{"formula": "dolomite CaMg(CO3)2", "sg": "R-3, No. 148", "case": "Co_Mg", "xc": "DFT-HSE06", "transition level above valence band (+1/0) [eV]": 1.05, "transition level below conduction band (+1/0) [eV]": 6.17, "transition level above valence band (0/-1) [eV]": 5.76, "transition level below conduction band (0/-1) [eV]": 1.45}
{"formula": "TaRh2", "sg": "I41/amd", "xc": "DFT-r2SCAN", "nearest neighbours (Ta–Rh) [Å]": 2.66}
{"formula": "potassium magnesium iridium chloride KMgIrCl6", "sg": "P-31c, No. 163", "xc": "r2SCAN+rVV10", "rms displacement at 298 K (Cl, c) [Å]": 0.179, "rms displacement at 298 K (Cl, perpendicular to c) [Å]": 0.145}
{"formula": "NdMnO3", "sg": "Pnma", "xc": "r2SCAN+U", "remark": "4f levels left out", "energy above hull [meV/atom]": 0.0, "density [g/cm³]": 6.80, "net moment without 4f moments [μB per formula unit]": 4}
{"formula": "intermetallic BaPd2Sn2", "sg": "C2/m, No. 12", "case": "+2.4% uniaxial strain along [100], other dimensions held", "xc": "DFT-r2SCAN", "remark": "without LO-TO splitting", "top optical phonon [cm⁻¹]": 177}
{"formula": "barium indium aluminum oxide Ba2InAlO5", "sg": "Imma, No. 74", "xc": "DFT-HSE06", "calculated band gap [eV]": 3.25}
{"formula": "Si16C15O", "sg": "Pm", "xc": "r2SCANh", "density [g/cm³]": 3.22, "energy above competing phases [meV/atom]": 145}
{"formula": "intermetallic Zr3Pd4Bi4", "sg": "I-42m, No. 121", "xc": "DFT-r2SCAN", "largest longitudinal e [C/m²]": 0.01, "largest longitudinal d [pC/N]": 0.2, "largest shear d [pC/N]": 0.4, "size of hydrostatic d [pC/N]": 0.0, "largest longitudinal g [mV m/N]": 0.8, "largest thickness coupling k2 [%]": 0.0}
{"formula": "intermetallic Sc2Pd5Zn", "sg": "Pbam, No. 55", "xc": "DFT-r2SCAN", "states at the Fermi level per eV per atom of its element (Sc 3d)": 0.15, "states at the Fermi level per eV per atom of its element (Pd 4d)": 0.046, "states at the Fermi level per eV per atom of its element (Zn 3d)": 0.004}
{"formula": "SrNbNO2", "sg": "P4mm, No. 99", "case": "La_Sr, 1 in 8", "xc": "DFT-HSE06", "remark": "doubtful: it includes the strain energy of another functional's geometry", "substitution energy [eV]": -0.59}
{"formula": "Ag3AlGa2O6", "sg": "C2/m", "xc": "DFT-r2SCAN", "lowest optical phonon at the zone centre (negative if imaginary) [cm⁻¹]": 84.20, "mean electronic relative permittivity": 5.476, "long-wavelength refractive index (mean over directions)": 2.340}
{"formula": "thallium lanthanum sulfide TlLaS2", "sg": "R-3m, No. 166", "xc": "DFT-HSE06", "calculated band gap [eV]": 2.59}